DFT results

1. Ra2AmWO6 in Fm-3m: r2SCAN+U convex hull distance ΔE_hull 2 meV atom⁻¹, electronic density of states at the Fermi level N(E_F) 0.19 per eV per atom, bare linear specific-heat coefficient γ_b 4.5 mJ/(mol K²), density 10.04 g/cc, N(E_F) including spin-orbit coupling 0.20 per eV per atom
2. MgMn3C in P4mm: DFT-r2SCAN convex hull distance ΔE_hull 6 meV atom⁻¹, cohesive energy 3.86 eV per atom, electronic density of states at the Fermi level N(E_F) 0.34 per eV per atom, bare linear specific-heat coefficient γ_b 4.05 mJ/(mol K²), density 4.99 g/cc